Computed values

Calculations on NbN (niobium(III) nitride) in Fm-3m with MACE-MPA-0 (a learned potential that was trained on PBE), at its own relaxed structure and not DFT's yield a unit cell volume of 88.16 Å³ and a number of formula units Z of 4.
Calculations on F12 K2 Na1 V3 in R-3 with r2SCAN+U yield a unit-cell volume (hexagonal axes) of 824.6 Å³ and a number of atoms in the cell of 54.
Calculations on ordered MgS0.25Te0.75 in R3m with r2SCAN yield a unit cell volume (hexagonal axes, 24 atoms) of 738.8 Å³ and a volume per atom of 30.79 Å³.
Calculations on ordered Ge0.75Si0.25 in Pmm2 with LDA yield a conventional cell volume (8 atoms) of 169.4 Å³ and a volume per atom of 21.17 Å³.
Calculations on Ni1 O6 Pr1 Te1 in P2_1/c with r2SCAN yield a volume of the unit cell of 459.0 Å³ and a number of formula units Z of 4.
Calculations on TiSb2 in I4/mcm with r2SCAN yield a unit cell volume (12 atoms) of 260.2 Å³ and a volume per atom of 21.69 Å³.
With PET-MAD-S 1.6 (machine-learned potential), we obtain for Ba2 Cd1 In1 in Immm a cell volume (8 atoms) of 306.1 Å³.
With PET-OMat-S (machine-learned potential), we obtain for Co2 In2 La1 Y3 in Cm a cell volume V of 397.3 Å³ and a number of atoms in the cell of 16.
With PBEsol, we obtain for La2PtAs2 in P63/mmc a volume of the conventional unit cell of 245.8 Å³ and a number of atoms in the cell of 10.
Calculations on Mg1 Se4 Te1 Zn4 in Cm with PET-OMAD-S (machine-learned potential) yield a unit cell volume of 483.8 Å³, a number of formula units Z of 2 and a volume per atom of 24.19 Å³.
Calculations on Al2B in R-3m with r2SCAN+D3(BJ) yield a unit cell volume (hexagonal axes, Z = 6) of 222.4 Å³.
Calculations on Ca1 Rb2 S3 Se1 Zn2 in Cm with HSE06 yield a volume of the conventional unit cell of 472.3 Å³ and a number of formula units Z of 2.
Calculations on Ni2GaGe3 in C2221 with r2SCAN yield a volume of the conventional unit cell of 348.0 Å³ and a number of atoms in the cell of 24.
Calculations on Al1 Fe3 Rh4 in P4/mmm with r2SCAN yield a unit-cell volume of 106.6 Å³ and a number of formula units Z of 1.
With r2SCAN+rVV10, we obtain for He (helium) in Fm-3m a volume of the conventional unit cell of 265.6 Å³ and a number of atoms in the cell of 4.
With r2SCAN+U, we obtain for Mn5O8 in P4332 a cell volume V (Z = 4) of 578.2 Å³.
With PBEsol, we obtain for Cu3 La4 Pd1 in Pmm2 a unit-cell volume (8 atoms) of 192.1 Å³ and a volume per atom of 24.01 Å³.
Calculations on Hf1 O8 Ti1 Zr2 in P-42m with PBE+U yield a volume of the unit cell of 132.9 Å³ and a number of formula units Z of 1.
With PBEsol, we obtain for cubic double perovskite barium magnesium tungstate a cell volume V (40 atoms) of 525.9 Å³ and a volume per atom of 13.15 Å³.
Calculations on Ba2YTe3 in C2/m with r2SCAN+rVV10 yield a unit-cell volume (24 atoms) of 893.3 Å³ and a volume per atom of 37.22 Å³.
Calculations on spinel zinc manganese oxide with PBE+D3 yield a volume of the unit cell (28 atoms) of 304.4 Å³ and a volume per atom of 10.87 Å³.
With MACE-MPA-0 (machine-learned potential), we obtain for Pb2BiTaO6 in Pmna a unit-cell volume of 314.8 Å³ and a number of atoms in the cell of 20.
Calculations on In5 Ir3 Sr2 in Cmc2_1 with r2SCAN yield a unit cell volume of 904.4 Å³ and a number of formula units Z of 4.
Calculations on Au1 Ba1 Ni1 P1 in P4/nmm with r2SCAN yield a cell volume V (8 atoms) of 173.5 Å³ and a volume per atom of 21.68 Å³.